DFT results

| Compound | Space group | Method | Result |
|---|---|---|---|
| TaV2Mo2 intermetallic | R-3m, #166 | r2SCAN | unit cell volume (hexagonal axes) 227.0 Å³; number of atoms in the cell 15 |
| lithium cadmium iodide Li2CdI4 | Cmmm, #65 | PET-OMAD-S+D3(BJ) (machine-learned potential) | cell volume 385.5 Å³; number of atoms in the cell 14 |
| rhombohedral Sb | - | PET-OMat-S (machine-learned potential) | cell volume V (hexagonal axes, 6 atoms) 192.2 Å³ |
| samarium cobalt germanide SmCo2Ge2 | I4/mmm, #139 | PBEsol | cell volume (Z = 2) 158.7 Å³ |
| SrTa2O6 | P4/mmm | r2SCAN+rVV10 | cell volume (9 atoms) 122.5 Å³ |
| thallium indium telluride TlInTe5 | C2, #5 | PBEsol | unit cell volume (42 atoms) 1404 Å³; volume per atom 33.43 Å³ |
| ScCo2Pb intermetallic | Fm-3m, #225 | PBEsol | cell volume 239.7 Å³; number of formula units Z 4; volume per atom 14.98 Å³ |
| Ni2TiS3 | P-3m1 | r2SCAN+rVV10 | unit cell volume (6 atoms) 93.90 Å³ |